{"compound": "Ta4Mo", "space_group": "No. 166", "method": "EAM (force field)", "conventional cell volume (hexagonal axes) [Å³]": 262.1, "number of atoms in the cell": 15}
{"compound": "K4ZnPAs", "space_group": "R3m", "method": "PET-OMAD-S (machine-learned potential)", "conventional cell volume (hexagonal axes) [Å³]": 720.5, "number of formula units Z": 3}
{"compound": "Be2Si2C3", "space_group": "No. 115", "method": "SCAN", "conventional cell volume (Z = 2) [Å³]": 122.6}
{"compound": "InAlN2", "space_group": "No. 1", "method": "r2SCAN+rVV10", "conventional cell volume [Å³]": 457.2, "number of formula units Z": 9}
{"compound": "Y2O3 (yttrium oxide)", "space_group": "No. 167", "method": "r2SCAN", "conventional cell volume (hexagonal axes, Z = 6) [Å³]": 437.0}
{"compound": "K2ZnZrSe3S", "space_group": "No. 6", "method": "r2SCAN+rVV10", "conventional cell volume (16 atoms) [Å³]": 405.3, "volume per atom [Å³]": 25.33}
{"compound": "LaNi2Ge2", "space_group": "No. 139", "method": "MACE-MPA-0 (machine-learned potential)", "conventional cell volume (Z = 2) [Å³]": 175.4}
{"compound": "Cs3SO4Br", "space_group": "P-43m", "method": "HSE06", "conventional cell volume (Z = 1) [Å³]": 282.2, "volume per atom [Å³]": 31.35}
{"compound": "GeSnSe2", "space_group": "P4/mmm", "method": "SCAN0", "conventional cell volume [Å³]": 97.65, "number of atoms in the cell": 4}
{"compound": "Y3Pd2Al", "space_group": "No. 123", "method": "PBEsol", "conventional cell volume (6 atoms) [Å³]": 128.7}
{"compound": "Ta8Ir", "space_group": "No. 139", "method": "PET-OMAD-S (machine-learned potential)", "conventional cell volume [Å³]": 309.2, "number of formula units Z": 2, "volume per atom [Å³]": 17.18}
{"compound": "V2O5 (vanadium pentoxide)", "space_group": "No. 139", "method": "LDA", "conventional cell volume (14 atoms) [Å³]": 209.2, "volume per atom [Å³]": 14.94}
{"compound": "AlVO2(BO3)", "space_group": "P-1", "method": "r2SCAN+U", "conventional cell volume [Å³]": 139.5, "number of formula units Z": 2}
{"compound": "Ag2HgGeSe2S2", "space_group": "No. 31", "method": "HSE06", "conventional cell volume [Å³]": 401.3, "number of formula units Z": 2}
{"compound": "YCuC", "space_group": "No. 12", "method": "r2SCAN", "conventional cell volume (Z = 4) [Å³]": 183.5}
{"compound": "Tl2Cu2SnS4", "space_group": "Ibam", "method": "HSE06", "conventional cell volume [Å³]": 844.6, "number of formula units Z": 4, "volume per atom [Å³]": 23.46}
{"compound": "Ag2GeSeS2", "space_group": "No. 9", "method": "r2SCAN+rVV10", "conventional cell volume (Z = 4) [Å³]": 548.9}
{"compound": "Ag3CoBr2Cl6", "space_group": "No. 2", "method": "r2SCAN+U", "conventional cell volume (12 atoms) [Å³]": 296.2}
{"compound": "CaMg7Hg8O16", "space_group": "No. 12", "method": "r2SCANh", "conventional cell volume [Å³]": 876.2, "number of atoms in the cell": 64}
{"compound": "Ge3SeSTe", "space_group": "No. 15", "method": "r2SCAN", "conventional cell volume (Z = 4) [Å³]": 550.8, "volume per atom [Å³]": 22.95}
{"compound": "BaPtSn2Si", "space_group": "No. 107", "method": "HISS", "conventional cell volume (10 atoms) [Å³]": 238.9}
{"compound": "BiAl4Se5", "space_group": "No. 25", "method": "r2SCAN+rVV10", "conventional cell volume (Z = 2) [Å³]": 523.8}
{"compound": "MgGa2SiN4", "space_group": "Cmc21", "method": "PBE", "conventional cell volume (32 atoms) [Å³]": 361.0, "volume per atom [Å³]": 11.28}
{"compound": "K2Na2PdPtAs4", "space_group": "C2/m", "method": "HSE06", "conventional cell volume (Z = 2) [Å³]": 499.5}
{"compound": "Mg4CdO5", "space_group": "No. 71", "method": "MACE-MPA-0 (machine-learned potential)", "conventional cell volume [Å³]": 210.7, "number of formula units Z": 2}
{"compound": "CdSiP2", "space_group": "I-42d", "method": "PBEsol", "conventional cell volume [Å³]": 334.5, "number of formula units Z": 4}
{"compound": "BaSi2 (barium disilicide)", "space_group": "No. 212", "method": "r2SCAN", "conventional cell volume (12 atoms) [Å³]": 306.2}
{"compound": "NbMn2", "space_group": "No. 194", "method": "PBE", "conventional cell volume [Å³]": 159.1, "number of formula units Z": 4, "volume per atom [Å³]": 13.26}
{"compound": "Pt2Mo-type VNi2", "space_group": "No. 71", "method": "MEAM (force field)", "remark": "doubtful: it relaxed to a cell whose proportions differ from the given one's by over 8%", "conventional cell volume [Å³]": 72.85, "number of formula units Z": 2}
{"compound": "Ba2GaNbN4", "space_group": "C2/c", "method": "HSE06", "conventional cell volume (Z = 4) [Å³]": 669.8}
{"compound": "Zn3HgSe4", "space_group": "Cm", "method": "HSE06", "conventional cell volume [Å³]": 394.6, "number of atoms in the cell": 16}
{"compound": "Ta4N3", "space_group": "No. 139", "method": "r2SCAN", "conventional cell volume [Å³]": 164.6, "number of atoms in the cell": 14, "volume per atom [Å³]": 11.76}